UppASD on a fit to orders in HSE06 run on O6Os2Sr (space group R32, #155) finished: Néel temperature that the spin dynamics takes = 1992 K, frequency of the highest magnons at 300 K = 93.4 THz